Calculated properties

We ran r2SCAN on Tm2Cu2In [P4/mbm] and found that its E_above_hull is 0.0 meV per atom, its density of states at the Fermi energy is 0.74 per eV per atom, its Sommerfeld parameter γ from the bare DOS at EF is 8.65 mJ/(mol K²) and its density is 9.62 g/cm^3.